Simulation summary

We ran r²SCAN on TiNbWAl (P4mm) and found that its unit cell volume (4 atoms) is 65.86 Å³. When Cd3ZnS2Se2 (Cm) is calculated with Stillinger-Weber (force field), the unit cell volume is 399.4 Å³ and the number of atoms in the cell is 16. We ran MS0 on Sb2Au2Sn (P3m1) and found that its unit cell volume (5 atoms) is 120.4 Å³. We ran vdW-DF-C09 on In2GaP2As (I-4m2) and found that its unit cell volume (12 atoms) is 299.6 Å³ and its volume per atom is 24.97 Å³. We ran MACE-MPA-0 (machine-learned potential) on AgBS2 (I-42d) and found that its unit cell volume (Z = 4) is 259.0 Å³. When AgAu2Al3In (Amm2) is calculated with HSE06, the unit cell volume (Z = 4) is 505.4 Å³. We ran HSE06 on Rh2PtCu3 (Pm) and found that its unit cell volume (Z = 1) is 78.73 Å³ and its volume per atom is 13.12 Å³. When NbRuPdCu (Pmmm) is calculated with MACE-MPA-0 (machine-learned potential), the unit cell volume is 57.95 Å³ and the number of formula units Z is 1. When AlB4Sb3P2 (Fmm2) is calculated with rev-vdW-DF2, the unit cell volume (40 atoms) is 791.3 Å³ and the volume per atom is 19.78 Å³. We ran r²SCAN on TiMo5Si4 (P4/mmm) and found that its unit cell volume is 143.6 Å³ and its number of atoms in the cell is 10. We ran r²SCAN on SiSn (Pmma) and found that its unit cell volume (4 atoms) is 107.8 Å³. When Sc4S4TeSe (C2/m) is calculated with HSE06, the unit cell volume is 479.4 Å³, the number of atoms in the cell is 20 and the volume per atom is 23.97 Å³.